NbV7Pd (Imm2) / DFT (r2SCAN) / unit cell volume (18 atoms) 251.0 Å³ / volume per atom 13.95 Å³
Bi2Sc4InGaN8 (Cmmm) / DFT (PBEsol) / volume of the unit cell (32 atoms) 401.3 Å³